Q: What does r²SCAN+rVV10 give for monoclinic CLa₈N₃ (No. 12)?
A: The cell volume V is 632.2 Å³, the number of atoms in the cell is 24 and the volume per atom is 26.34 Å³.

Q: What does HSEsol give for iridarsenite (iridium diarsenide)?
A: The cell volume V is 204.2 Å³ and the number of formula units Z is 4.

Q: What does r²SCAN+rVV10 give for CsCl-type neptunium monotelluride?
A: The cell volume V is 56.02 Å³, the number of formula units Z is 1 and the volume per atom is 28.01 Å³.

Q: What does PET-MAD-S 1.6 (machine-learned potential) give for tetragonal BrClF₂RbSc (No. 139)?
A: The conventional cell volume is 584.3 Å³ and the number of atoms in the cell is 24.

Q: What does r²SCAN give for Ba5Rh2Pd2Ge4H5F (I-4m2)?
A: The cell volume V is 798.0 Å³, the number of atoms in the cell is 38 and the volume per atom is 21.00 Å³.

Task: estimate the r²SCAN+rVV10 result for monoclinic Bi₂In₂LaSb₂Y (No. 6).
Answer: conventional cell volume 234.2 Å³ and number of atoms in the cell 8

Q: What does r²SCAN give for monoclinic HfMgO₅Si (No. 9)?
A: The cell volume V (Z = 4) is 389.8 Å³ and the volume per atom is 12.18 Å³.

Task: estimate the rev-vdW-DF2 result for monoclinic OP₂S₂ (No. 12).
Answer: volume of the unit cell (Z = 4) 341.9 Å³

Task: estimate the PET-OMat-S (machine-learned potential) result for orthorhombic CoPt₃Si₈ (No. 65).
Answer: unit cell volume (Z = 2) 369.6 Å³

Q: What does GGA-PBEsol give for orthorhombic NbSi₄Ti (No. 22)?
A: The cell volume (24 atoms) is 338.3 Å³.

Q: What does r²SCAN give for orthorhombic AgPd₂Pt₂Sr (No. 44)?
A: The unit cell volume (Z = 2) is 221.5 Å³ and the volume per atom is 18.45 Å³.

Q: What does r²SCAN give for tetragonal La₅SnTe₄ (No. 87)?
A: The volume of the unit cell is 694.1 Å³, the number of atoms in the cell is 20 and the volume per atom is 34.71 Å³.

Task: estimate the MACE-MPA-0 (machine-learned potential) result for Sn5Pb3S2Se2Te4 (P1).
Answer: cell volume V 495.5 Å³ and number of formula units Z 1

Q: What does PET-OMAD-S+D3(BJ) (machine-learned potential) give for orthorhombic cesium lead bromide (No. 62)?
A: The unit cell volume is 685.3 Å³ and the number of formula units Z is 4.

Task: estimate the HSEsol result for monoclinic KS₈Sb₅ (No. 7).
Answer: volume of the unit cell (Z = 4) 1422 Å³

Task: estimate the LAK result for trigonal GeSn (No. 156).
Answer: volume of the conventional unit cell 186.2 Å³ and number of formula units Z 3

Task: estimate the HSE06 result for monoclinic AlAs₄GaIn₃P (No. 5).
Answer: cell volume 1017 Å³ and number of formula units Z 4

Task: estimate the HSE06+D3 result for monoclinic AsRb₂Se₂ (No. 12).
Answer: unit cell volume (Z = 4) 661.0 Å³

Task: estimate the r²SCAN result for tetragonal Ga₆HfNb (No. 123).
Answer: conventional cell volume 129.6 Å³ and number of formula units Z 1

Task: estimate the MACE-MPA-0 (machine-learned potential) result for tetragonal strontium digermanide (No. 139).
Answer: unit cell volume 176.4 Å³ and number of atoms in the cell 6

Task: estimate the r²SCAN result for tetragonal AgGa₂Pd (No. 136).
Answer: conventional cell volume (16 atoms) 284.8 Å³

Task: estimate the r²SCAN result for rhombohedral HgO₆Se₂Tl₂ (No. 166).
Answer: unit cell volume (hexagonal axes, Z = 3) 574.9 Å³

Task: estimate the GGA-PBE result for orthorhombic B₂FeNi (No. 38).
Answer: unit cell volume 64.12 Å³ and number of formula units Z 2

Q: What does GGA-PBE give for orthorhombic Au₃Tm (No. 63)?
A: The unit-cell volume (32 atoms) is 630.1 Å³ and the volume per atom is 19.69 Å³.